barium manganese oxide BaMn6O12 in C2/m, monoclinic | r²SCAN+U shifted to the HSE06 gap | calculated E_onset − Eg: 0.06 eV | direct absorption onset at α = 10 μm⁻¹: 2.37 eV | direct absorption coefficient at 589 nm: 2.9 per μm | theoretical maximum power conversion efficiency of a 0.5 μm thick solar cell from direct absorption: 20.5 %
CaPdGeO5 in C2/c, monoclinic | r²SCAN shifted to the HSE06 gap | calculated E_onset − Eg: 0.29 eV | direct absorption onset at α = 10 μm⁻¹: 2.61 eV | direct absorption coefficient at 589 nm: 5.2 per μm | theoretical maximum power conversion efficiency of a 0.5 μm thick solar cell from direct absorption: 19.7 %
rubidium yttrium plutonium oxide Rb4Y3PuO8 in R-3m, rhombohedral | r²SCAN shifted to the HSE06 gap | calculated E_onset − Eg: 0.25 eV | direct absorption onset at α = 10 μm⁻¹: 5.99 eV | direct absorption coefficient at 589 nm: 0.085 per μm | theoretical maximum power conversion efficiency of a 0.5 μm thick solar cell from direct absorption: 14.8 %
RbPuGeTe3 in P21/m, monoclinic | r²SCAN+rVV10 shifted to the HSE06 gap | calculated E_onset − Eg: 0.28 eV | direct absorption onset at α = 10 μm⁻¹: 1.99 eV | direct absorption coefficient at 589 nm: 10 per μm | theoretical maximum power conversion efficiency of a 0.5 μm thick solar cell from direct absorption: 25.4 %
LiPtH2F8 in P-1, triclinic | r²SCAN+rVV10 shifted to the HSE06 gap | calculated E_onset − Eg: 0.03 eV | direct absorption onset at α = 10 μm⁻¹: 1.89 eV | theoretical maximum power conversion efficiency of a 0.5 μm thick solar cell from direct absorption: 11.8 %
lithium barium nitride Li4BaN2 in I41/amd, tetragonal | r²SCAN shifted to the HSE06 gap | calculated E_onset − Eg: 0.44 eV | direct absorption onset at α = 10 μm⁻¹: 2.62 eV | direct absorption coefficient at 589 nm: 2.3 per μm | theoretical maximum power conversion efficiency of a 0.5 μm thick solar cell from direct absorption: 16.5 %
calcium bismuth copper selenide CaBiCuSe3 in P21/m, monoclinic | r²SCAN+rVV10 shifted to the HSE06 gap | calculated E_onset − Eg: 0.55 eV | direct absorption onset at α = 10 μm⁻¹: 2.71 eV | direct absorption coefficient at 589 nm: 0.30 per μm | theoretical maximum power conversion efficiency of a 0.5 μm thick solar cell from direct absorption: 15.5 %
NiMn2V3(PO4)6 in R3 | r²SCAN+U shifted to the HSE06 gap | calculated E_onset − Eg: 0.01 eV | direct absorption onset at α = 10 μm⁻¹: 2.74 eV | direct absorption coefficient at 589 nm: 0.00 per μm | theoretical maximum power conversion efficiency of a 0.5 μm thick solar cell from direct absorption: 10.4 %
PbIn2UCl8 in P2/m | r²SCAN+rVV10 shifted to the HSE06 gap | calculated E_onset − Eg: 0.06 eV | direct absorption onset at α = 10 μm⁻¹: 4.72 eV | direct absorption coefficient at 589 nm: 0.00 per μm | theoretical maximum power conversion efficiency of a 0.5 μm thick solar cell from direct absorption: 11.4 %
potassium lead iron chloride KPbFe2Cl8 in P1, triclinic | r²SCAN+U+rVV10 shifted to the HSE06 gap | calculated E_onset − Eg: 0.08 eV | direct absorption onset at α = 10 μm⁻¹: 3.22 eV | direct absorption coefficient at 589 nm: 0.013 per μm | theoretical maximum power conversion efficiency of a 0.5 μm thick solar cell from direct absorption: 7.5 %
Ce2Ti2SiO9 in C2/m | r²SCAN+U shifted to the HSE06 gap | calculated E_onset − Eg: 0.01 eV | direct absorption onset at α = 10 μm⁻¹: 5.34 eV | direct absorption coefficient at 589 nm: 4.0 per μm | theoretical maximum power conversion efficiency of a 0.5 μm thick solar cell from direct absorption: 16.3 %
OsI2F2 in Cmmm, orthorhombic | r²SCAN+rVV10 shifted to the HSE06 gap | calculated E_onset − Eg: 0.04 eV | direct absorption onset at α = 10 μm⁻¹: 2.35 eV | direct absorption coefficient at 589 nm: 3.7 per μm | theoretical maximum power conversion efficiency of a 0.5 μm thick solar cell from direct absorption: 27.2 %
plutonium niobium oxide PuNbO4 in C2/c, monoclinic | r²SCAN shifted to the HSE06 gap | calculated E_onset − Eg: 0.07 eV | direct absorption onset at α = 10 μm⁻¹: 3.02 eV | direct absorption coefficient at 589 nm: 0.00 per μm | theoretical maximum power conversion efficiency of a 0.5 μm thick solar cell from direct absorption: 8.5 %
KSbH2Br8 in P-1, triclinic | r²SCAN+rVV10 shifted to the HSE06 gap | calculated E_onset − Eg: 0.07 eV | direct absorption onset at α = 10 μm⁻¹: 2.40 eV | direct absorption coefficient at 589 nm: 3.4 per μm | theoretical maximum power conversion efficiency of a 0.5 μm thick solar cell from direct absorption: 21.7 %
rubidium calcium magnesium antimonide Rb2CaMgSb2 in P-4m2, tetragonal | r²SCAN+rVV10 shifted to the HSE06 gap | calculated E_onset − Eg: 0.13 eV | direct absorption onset at α = 10 μm⁻¹: 2.70 eV | direct absorption coefficient at 589 nm: 1.6 per μm | theoretical maximum power conversion efficiency of a 0.5 μm thick solar cell from direct absorption: 21.0 %
cesium rubidium tin telluride CsRbSnTe3 in P-1, triclinic | r²SCAN+rVV10 shifted to the HSE06 gap | calculated E_onset − Eg: 0.18 eV | direct absorption onset at α = 10 μm⁻¹: 2.33 eV | direct absorption coefficient at 589 nm: 6.6 per μm | theoretical maximum power conversion efficiency of a 0.5 μm thick solar cell from direct absorption: 21.3 %